With DFT (r2SCAN), we obtain for hexagonal TmZr<sub>3</sub> (P6<sub>3</sub>/mmc) a proportion of the positive part of the thermal expansion coefficient α at 300 K cancelled by phonons with Grüneisen parameter γ < 0, from the r2SCAN functional of 0.00 % and a fully quasi-harmonic mean linear thermal expansivity at T = 300 K computed with r2SCAN of 7.1 ×10⁻⁶ K⁻¹.
Calculations on cubic Li<sub>2</sub>MgSi (P-43m) with DFT (r2SCAN) yield a proportion of the positive part of the thermal expansion coefficient α at 300 K cancelled by phonons with Grüneisen parameter γ < 0, from the r2SCAN functional of 0.00 % and a fully quasi-harmonic mean linear thermal expansivity at T = 300 K computed with r2SCAN of 28.9 ×10⁻⁶ K⁻¹.